DFT results

[r²SCAN] CuP2Pa (space group No. 139): plasma frequency = 2.90 eV, rms Fermi velocity = 2.89 ×10⁵ m/s, resistivity times mean free path = 18.4 ×10⁻¹⁶ Ω m², lowest plasma frequency = 1.30 eV, highest plasma frequency = 3.43 eV, resistivity times mean free path along best axis = 13.5 ×10⁻¹⁶ Ω m²
[r²SCAN] Mg7Y3 (space group No. 12): plasma frequency = 3.04 eV, rms Fermi velocity = 3.80 ×10⁵ m/s, resistivity times mean free path = 22.3 ×10⁻¹⁶ Ω m², lowest plasma frequency = 2.51 eV, highest plasma frequency = 3.43 eV, resistivity times mean free path along best axis = 18.6 ×10⁻¹⁶ Ω m²
[r²SCAN+rVV10] Tl4MgU3Te8 (space group R-3m): plasma frequency = 1.29 eV, rms Fermi velocity = 3.37 ×10⁵ m/s, resistivity times mean free path = 101 ×10⁻¹⁶ Ω m², lowest plasma frequency = 0.30 eV, highest plasma frequency = 1.57 eV, resistivity times mean free path along best axis = 69.1 ×10⁻¹⁶ Ω m²
[r²SCAN] Al8La3Mg (space group No. 160): plasma frequency = 2.61 eV, rms Fermi velocity = 2.93 ×10⁵ m/s, resistivity times mean free path = 23.9 ×10⁻¹⁶ Ω m², lowest plasma frequency = 2.53 eV, highest plasma frequency = 2.65 eV, resistivity times mean free path along best axis = 23.2 ×10⁻¹⁶ Ω m²
[r²SCAN] CrNiPtRh (space group No. 47): plasma frequency = 5.61 eV, rms Fermi velocity = 3.88 ×10⁵ m/s, resistivity times mean free path = 6.85 ×10⁻¹⁶ Ω m², lowest plasma frequency = 5.20 eV, highest plasma frequency = 5.84 eV, resistivity times mean free path along best axis = 6.55 ×10⁻¹⁶ Ω m²
[r²SCAN+rVV10] Sr2SnBiN (space group P4/mmm): plasma frequency = 3.65 eV, rms Fermi velocity = 7.41 ×10⁵ m/s, resistivity times mean free path = 28.4 ×10⁻¹⁶ Ω m², lowest plasma frequency = 3.56 eV, highest plasma frequency = 3.81 eV, resistivity times mean free path along best axis = 28.1 ×10⁻¹⁶ Ω m²
[r²SCAN] NbNiSi2 (space group No. 129): plasma frequency = 2.62 eV, rms Fermi velocity = 3.22 ×10⁵ m/s, resistivity times mean free path = 25.4 ×10⁻¹⁶ Ω m², lowest plasma frequency = 1.57 eV, highest plasma frequency = 3.01 eV, resistivity times mean free path along best axis = 20.4 ×10⁻¹⁶ Ω m²
[r²SCAN] Cr3GeN (space group No. 113): plasma frequency = 2.05 eV, rms Fermi velocity = 2.07 ×10⁵ m/s, resistivity times mean free path = 26.4 ×10⁻¹⁶ Ω m², lowest plasma frequency = 1.48 eV, highest plasma frequency = 2.29 eV, resistivity times mean free path along best axis = 22.1 ×10⁻¹⁶ Ω m²
[r²SCAN] AlCuHf2 (space group No. 123): plasma frequency = 4.18 eV, rms Fermi velocity = 4.28 ×10⁵ m/s, resistivity times mean free path = 13.1 ×10⁻¹⁶ Ω m², lowest plasma frequency = 3.48 eV, highest plasma frequency = 4.49 eV, resistivity times mean free path along best axis = 10.7 ×10⁻¹⁶ Ω m²
[r²SCAN] As4Cr3Mn (space group No. 10): plasma frequency = 3.13 eV, rms Fermi velocity = 5.17 ×10⁵ m/s, resistivity times mean free path = 27.7 ×10⁻¹⁶ Ω m², lowest plasma frequency = 2.90 eV, highest plasma frequency = 3.47 eV, resistivity times mean free path along best axis = 23.5 ×10⁻¹⁶ Ω m²
[r²SCAN] IrTi (space group No. 63): plasma frequency = 3.70 eV, rms Fermi velocity = 3.25 ×10⁵ m/s, resistivity times mean free path = 14.5 ×10⁻¹⁶ Ω m², lowest plasma frequency = 3.35 eV, highest plasma frequency = 4.05 eV, resistivity times mean free path along best axis = 10.8 ×10⁻¹⁶ Ω m²
[r²SCAN] Rh7Sc4Sn6 (space group No. 229): plasma frequency = 2.79 eV, rms Fermi velocity = 3.48 ×10⁵ m/s, resistivity times mean free path = 23.4 ×10⁻¹⁶ Ω m²
[r²SCAN] AsBiLaPd2 (space group No. 129): plasma frequency = 3.75 eV, rms Fermi velocity = 6.35 ×10⁵ m/s, resistivity times mean free path = 22.8 ×10⁻¹⁶ Ω m², lowest plasma frequency = 2.56 eV, highest plasma frequency = 4.22 eV, resistivity times mean free path along best axis = 17.8 ×10⁻¹⁶ Ω m²
[r²SCAN] Ni8Pt (space group I4/mmm): plasma frequency = 6.38 eV, rms Fermi velocity = 3.84 ×10⁵ m/s, resistivity times mean free path = 6.16 ×10⁻¹⁶ Ω m², lowest plasma frequency = 6.12 eV, highest plasma frequency = 6.50 eV, resistivity times mean free path along best axis = 6.05 ×10⁻¹⁶ Ω m²
[r²SCAN] Ni9Ta2Zn (space group No. 123): plasma frequency = 2.24 eV, rms Fermi velocity = 4.75 ×10⁵ m/s, resistivity times mean free path = 51.2 ×10⁻¹⁶ Ω m², lowest plasma frequency = 1.72 eV, highest plasma frequency = 2.45 eV, resistivity times mean free path along best axis = 44.0 ×10⁻¹⁶ Ω m²
[r²SCAN] La3Y4 (space group No. 139): plasma frequency = 2.59 eV, rms Fermi velocity = 3.14 ×10⁵ m/s, resistivity times mean free path = 24.5 ×10⁻¹⁶ Ω m², lowest plasma frequency = 0.81 eV, highest plasma frequency = 3.12 eV, resistivity times mean free path along best axis = 16.9 ×10⁻¹⁶ Ω m²